Computed values

Q: What does revPBE give for tetragonal Pb₃C₂Ge (I-4m2)?
A: The volume of the conventional unit cell is 275.3 Å³ and the number of atoms in the cell is 12.

Q: What does mBEEF give for tetragonal dizirconium silicide (Zr₂Si) (I4/mcm)?
A: The conventional cell volume is 229.9 Å³ and the number of atoms in the cell is 12.

Q: What does optB86b-vdW give for BaSO4 (Pnma)?
A: The unit cell volume (24 atoms) is 345.1 Å³.

Q: What does PET-MAD-S 1.6 (machine-learned potential) give for orthorhombic Na₂Li₄PSb (Pmm2)?
A: The unit cell volume is 163.3 Å³ and the number of atoms in the cell is 8.

Task: estimate the PBEsol result for CdZn3S2Se2 (Pm).
Answer: unit cell volume 176.6 Å³, number of formula units Z 1 and volume per atom 22.07 Å³

Task: estimate the r2SCAN result for cubic Y₁₂Rh₆Bi (Im-3).
Answer: unit cell volume (38 atoms) 982.3 Å³

Q: What does PBE give for cubic Ta₃NiAl₂B (Fd-3m)?
A: The unit cell volume is 1617 Å³ and the number of atoms in the cell is 112.

Q: What does PBEsol give for orthorhombic Ta₂TiMoSi₄ (Pmm2)?
A: The volume of the conventional unit cell (Z = 1) is 120.6 Å³.